NbBe2C2 [P-3m1], spin-orbit: if heavy
functional: anisotropic Eliashberg theory in r²SCAN
anisotropic Migdal–Eliashberg critical temperature Tc (r²SCAN, SOC-corrected where applicable): 6.0 K

Hf3VCo4 [P4/mmm], +1% biaxial strain in the (001) plane
functional: DFT (PBEsol)
lattice strain Δd/d0 of the (001) planes: -1.127 %